Task: estimate the r²SCAN+rVV10 result for InTe (R3m) (at a temperature of 600 K).
Answer: median group speed of heat-carrying modes in the direction of best heat conduction 1.2 km/s and median phonon lifetime (heat-carrying modes, κ_max direction) 25 ps

Task: estimate the r²SCAN result for post-perovskite NaZnF3 (Cmcm) (at 300 K).
Answer: v_median of heat carriers along the axis of smallest κ 1.9 km/s and median lifetime of heat-carrying phonons along the direction of lowest thermal conductivity 3.5 ps

Task: estimate the r²SCAN result for Sr2MnS3 (Pnma) (at a temperature of 300 K).
Answer: v_median of heat carriers along the axis of smallest κ 2.0 km/s and median lifetime of heat-carrying phonons along the direction of lowest thermal conductivity 11 ps

Task: estimate the r²SCAN+rVV10 result for Ba2Bi2O2S3 (C2/m) (at 300 K).
Answer: v_median of heat carriers along the axis of smallest κ 1.2 km/s and median lifetime of heat-carrying phonons along the direction of lowest thermal conductivity 15 ps

Task: estimate the r²SCAN result for KNaTiO3 (C2/c) (at 300 K).
Answer: median group speed of heat-carrying modes in the direction of best heat conduction 2.9 km/s and median phonon lifetime (heat-carrying modes, κ_max direction) 2.9 ps

Q: What does r²SCAN give for Sb3O4Cl (P2/c) (at a temperature of 300 K)?
A: The median group speed of heat-carrying modes in the direction of best heat conduction is 1.6 km/s and the median phonon lifetime (heat-carrying modes, κ_max direction) is 2.3 ps.

Task: estimate the r²SCAN+rVV10 result for ScSiTe3 (P-31m) (at a temperature of 300 K).
Answer: median group speed of heat-carrying modes in the direction of best heat conduction 1.7 km/s and median phonon lifetime (heat-carrying modes, κ_max direction) 28 ps

Task: estimate the r²SCAN result for Na2Pd3O4 (Immm) (at a temperature of 300 K).
Answer: median group speed of heat-carrying modes in the direction of best heat conduction 2.5 km/s and median phonon lifetime (heat-carrying modes, κ_max direction) 11 ps